Crystal  Symmetry  Theory  Result
Zr2Pt2Se5Te3  P3m1, No. 156  rev-vdW-DF2  unit cell volume 297.7 Å³; number of formula units Z 1
SrLu2Se4  Pnma, No. 62  r2SCAN  volume of the conventional unit cell (28 atoms) 749.8 Å³; volume per atom 26.78 Å³
SnGe2Si5  P3m1, No. 156  PET-OMat-S (machine-learned potential)  unit cell volume 182.7 Å³; number of formula units Z 1
CdAlNO  Pmc21, No. 26  r2SCAN  unit cell volume (8 atoms) 102.0 Å³; volume per atom 12.75 Å³
Sc5SiSe2S3  C2/m  MACE-MPA-0 (machine-learned potential)  cell volume V 454.5 Å³; number of atoms in the cell 22
WO2  Fm-3m, No. 225  r2SCAN  cell volume (Z = 4) 119.0 Å³
TiPtAl  P63/mmc  PET-OMat-S (machine-learned potential)  cell volume V (Z = 2) 92.86 Å³; volume per atom 15.48 Å³
Cs2InI5  P4/mmm, No. 123  PET-OMat-S (machine-learned potential)  unit-cell volume 434.1 Å³; number of formula units Z 1
Ti2Ta3Si3  P63/mcm, No. 193  r2SCAN  cell volume 245.6 Å³; number of atoms in the cell 16
VS2  Pnnm, No. 58  MACE-MPA-0 (machine-learned potential)  unit cell volume (Z = 2) 96.40 Å³
Lu3O4Br  P4/mmm  PBEsol  unit cell volume (Z = 1) 127.7 Å³; volume per atom 15.97 Å³
MnAuSb  P4/nmm  LDA  volume of the unit cell 115.8 Å³; number of formula units Z 2
Ta3Se2  I4/mmm, No. 139  rev-vdW-DF2  conventional cell volume 194.1 Å³; number of atoms in the cell 10; volume per atom 19.41 Å³
Nb5Au  P-1, No. 2  HSE06  unit-cell volume 106.5 Å³; number of formula units Z 1; volume per atom 17.76 Å³
Tm11Rh4In9  Cmmm, No. 65  r2SCAN  unit-cell volume (48 atoms) 1112 Å³
Ba3FeTa2O9  P-3m1  r2SCAN  volume of the conventional unit cell 207.2 Å³; number of formula units Z 1; volume per atom 13.81 Å³